DFT results

At the DFT (r2SCAN) level, NaLaTiO<sub>4</sub> (P4/nmm) shows a total spin moment of 0.00 μB per formula unit.
At the r²SCAN+rVV10 level, Tl-1201 (TlSr<sub>2</sub>CuO<sub>5</sub>) (P4/mmm) shows a magnetic moment of 0.00 μB/formula unit.
At the PW91 level, WMnO₄ (Cmmm, no. 65) (remark: another spin order may be lower) shows a total spin moment of 4.20 μB/formula unit.
According to r²SCAN+U+rVV10, poitevinite (CuSO<sub>4</sub>·H<sub>2</sub>O) has a magnetic moment of 0.00 μB per formula unit.